First-principles data

[r2SCAN+rVV10 with HSE06 band edges] HfZrO₄(001) (P2₁) [ferroelectric hafnia (100)] deposited on Lu₂O₃(100) (Ia-3): VBO (HfZrO₄ − Lu₂O₃) = -0.78 eV, CBO (HfZrO₄ − Lu₂O₃) = -0.77 eV
[r2SCAN+rVV10 with HSE06 band edges] YTaO₄(010) (P2/c) deposited on CaGeN₂(110) (I-42d): VBO (YTaO₄ − CaGeN₂) = -2.83 eV, CBO (YTaO₄ − CaGeN₂) = -1.21 eV